{"compound": "stannite Cu2CdSiTe4", "space_group": "I-42m, No. 121", "method": "DFT-PBEsol", "conventional cell volume (Z = 2) [Å³]": 436.3}
{"compound": "Ba2LaRuS3O3", "space_group": "Fmm2, No. 42", "method": "DFT (r2SCAN)", "unit-cell volume [Å³]": 837.0, "number of atoms in the cell": 40}
{"compound": "CaPd2P2", "space_group": "I4/mmm, No. 139", "method": "rVV10", "cell volume V (10 atoms) [Å³]": 173.9}
{"compound": "WPtAgAl", "space_group": "F-43m, No. 216", "method": "TM", "cell volume [Å³]": 244.4, "number of atoms in the cell": 16}
{"compound": "KNaCu2Se2", "space_group": "P-3m1, No. 164", "method": "hybrid DFT (HSE06)", "unit cell volume (6 atoms) [Å³]": 134.3}
{"compound": "CdBeZn2O4", "space_group": "I-42m, No. 121", "method": "DFT-PBEsol", "unit cell volume [Å³]": 176.8, "number of formula units Z": 2}
{"compound": "FeCoNi6", "space_group": "Cmcm, No. 63", "method": "SevenNet-0 (machine-learned potential)", "unit cell volume (32 atoms) [Å³]": 350.5, "volume per atom [Å³]": 10.95}
{"compound": "ordered In0.5Ga0.5Sn3", "space_group": "P4/mmm, No. 123", "method": "DFT (r2SCAN)", "cell volume [Å³]": 209.0, "number of atoms in the cell": 8, "volume per atom [Å³]": 26.12}